DFT (r2SCAN) gives tetragonal gold tin phosphide (AuSn3P2) (space group I4/mmm) an imaginary part of the dielectric constant due to interband transitions at 3 eV of 14 and an imaginary part of the dielectric constant due to interband transitions at 5 eV of 4.3.

r²SCAN + SOC predicts that tetragonal copper mercury aluminum sulfide (CuHg2AlS4) (space group I-4) (remark: The undoped crystal's own electrons and holes change the coefficient by 10 μV/K or more up to 10¹⁹ per cm³ at 600 K and up to 10²⁰ at 900 K, and the second set's often at heavier doping and lower temperature too. Those values, of which some even have their sign reversed, hang on the gap, and on giving electrons and holes the same relaxation time. r2SCAN usually makes a gap too narrow. HSE06 gives these bands a gap of 1.33 eV) has an undoped Seebeck coefficient α at room temperature (scattering rate ∝ DOS) of -765 μV K⁻¹, an undoped Seebeck coefficient α at 600 K (scattering rate ∝ DOS) of -350 μV K⁻¹ and an undoped Seebeck coefficient α at 900 K (scattering rate ∝ DOS) of -213 μV K⁻¹.

DFT (r2SCAN) gives amorphous Fe–Ni–Si–B (68 at.% Fe, 14 at.% Ni, 2 at.% Si and 16 at.% B) (remark: a learned potential made the glass) a mass density (ρ) of 7.50 g/cc.

r²SCAN+D4 predicts that orthorhombic niobium zinc silicide (NbZnSi) (space group Cmcm) has a ΔH_f of -0.30 eV atom⁻¹.